{"compound": "Sr₃TeO₄I₂", "space_group": "Amm2", "method": "DFT (r2SCAN)", "volume [Å³/atom]": 23.3}
{"compound": "amorphous Si–Te–Se–S (27 at.% Si, 37 at.% Te, 26 at.% Se and 10 at.% S)", "method": "r²SCAN with HSE06's shift", "remark": "a learned potential made the glass", "refractive index at 1550 nm": 2.499}
{"compound": "CoPtSi4", "space_group": "P4/mmm", "method": "DFT (r2SCAN)", "interband ε2 (0.5 eV)": 33, "interband ε2 (0.75 eV)": 43, "interband ε2 (1 eV)": 24, "interband ε2 (1.25 eV)": 14, "interband ε2 (1.5 eV)": 11, "interband ε2 (2 eV)": 7.9}
{"compound": "TlBeBr₃", "space_group": "C2/m", "method": "hybrid DFT (HSE06)", "calculated band gap [eV]": 4.42}